- orthorhombic AlAs₂Ga₂InSb₂ (Amm2): DFT (r2SCAN) cell volume per atom 27.3 Å³ per atom
- tetragonal H₅Rb₃Zn (I4/mcm): r²SCAN shifted to the HSE06 gap ordinary refractive index at 589 nm 1.72, nc(589 nm) 1.74
- trigonal Ca₂In₆Sn (P3̄m1): DFT (r2SCAN) partial DOS of Ca 3d states at EF per eV and Ca atom 0.32, partial DOS of In 5s states at EF per eV and In atom 0.078, partial DOS of In 5p states at EF per eV and In atom 0.30, partial DOS of Sn 5s states at EF per eV and Sn atom 0.16, partial DOS of Sn 5p states at EF per eV and Sn atom 0.19
- monoclinic Ge₂PtSe₂Te₂ (C2/m), electrons as charge carriers: HSE06 + spin-orbit coupling maximum power factor per unit relaxation time (PF/τ) for Seebeck magnitudes ≥ 100 μV/K at room temperature 8.7 ×10¹⁰ W/(m K² s), maximum power factor per unit relaxation time (PF/τ) for Seebeck magnitudes ≥ 100 μV/K at 600 K 35 ×10¹⁰ W/(m K² s)
- orthorhombic AlGa₂N₂P (Imm2), +1% (100) biaxial strain: DFT (r2SCAN) lowest zone-centre optic mode frequency (negative when imaginary) 156.8 cm^-1
- orthorhombic Al₈Co₂Nd (Pbam): DFT (r2SCAN) plasma frequency 2.39 eV, square root of the mean-square Fermi velocity 3.06 ×10⁵ m/s, electrical resistivity times electron MFP 29.6 ×10⁻¹⁶ Ω m², smallest intraband plasma frequency 1.51 eV, maximum plasma energy ħω_p 3.22 eV, best-axis ρλ 19.2 ×10⁻¹⁶ Ω m²
- monoclinic Ba₆PSSb₂ (P2₁/c): r²SCAN+rVV10 Fermi-level DOS including spin-orbit effects 0.36 per eV per atom
- orthorhombic Ge₂RhY (Immm): DFT (r2SCAN) ħΩ_p 3.2 eV, ⟨v_F²⟩^(1/2) 0.56 ×10⁶ m/s, Fermi-level density of states g(EF) summed over spin 0.24 per eV per atom, λ 0.32, electron-phonon coupling parameter for transport 0.33, median phonon energy weighted by α_tr²F(ω)/ω 13 meV
- amorphous Nb48Hf30Ta14Ti8 oxide: r²SCAN+rVV10 (remark: a learned potential made the glass) high-frequency relative permittivity (ε∞) 4.40, static permittivity εs 21.3
- orthorhombic MnO₃Te (Pnma): r²SCAN+U conduction-band effective mass 0.97 m0
- PNO2F6 (C2/m), at 0.5 GPa: G0W0+BSE exciton binding energy (lowest direct state) 3.192 eV, lowest bright exciton energy 7.588 eV, n(589 nm) with excitonic effects 1.378
- monoclinic Ga₂S₂Te (Cc), S antisite on the Ga site, 4a position with (x, y, z) = (0, 0.07, 0): r²SCAN+rVV10 with HSE06 band edges trap level Et − Ev (3-/2-) 1.94 eV, trap depth Ec − Et (3-/2-) 0.59 eV
- trigonal Ga₃PSb₂ (P3m1): WC electronic density of states near the Fermi level (within about 0.2 eV) 0.047 states/eV per atom
- monoclinic BaMg₃Sn₃ (P2₁/m): DFT (r2SCAN) plasma frequency 1.89 eV, square root of the mean-square Fermi velocity 4.55 ×10⁵ m/s, electrical resistivity times electron MFP 68.4 ×10⁻¹⁶ Ω m², smallest intraband plasma frequency 0.88 eV, maximum plasma energy ħω_p 2.30 eV, best-axis ρλ 49.8 ×10⁻¹⁶ Ω m²
- NbSeS (P-6m2): r²SCAN+rVV10 lightness in the CIE L*a*b* color space 64, a* value -1, CIELAB b* -7, C*ab 7
- triclinic C₉H₇ClN₂O₂ (P1̄): r²SCAN+rVV10 shifted to the HSE06 gap computed absorption onset relative to the band gap 0.20 eV, direct-transition absorption onset at α = 10 × 10⁴ cm⁻¹ 2.61 eV, α_dir(589 nm) 0.00 per μm, theoretical maximum power conversion efficiency of a 0.5 μm thick solar cell from direct absorption 8.4 %